crystal; symmetry; system; functional; remark; result
Co1 Cu2 O2 Se2 Sr2 (001); No. 139; half a layer of Cu termination above Se; r2SCAN meta-GGA; -; surface energy γ 0.8 J/m2
2H-tungsten diselenide; No. 194; (V(W) + Ta(W)) complex; r2SCAN meta-GGA; Ta_W–v_W(-3) may not be converged; binding energy Eb (Ta(W)′ + V(W)′′ ⇌ (Ta(W)–V(W))′′′, positive if bound) -0.42 eV